Formula	Space group	Functional	Result
MgTaNi₂	#123	DFT (PBEsol)	elastic Debye temperature 329.5 K
La2NCl3	Ibam	DFT (r2SCAN)	energy above hull 0.0 meV/atom; cohesive energy 5.31 eV/atom; density 4.46 g/cm³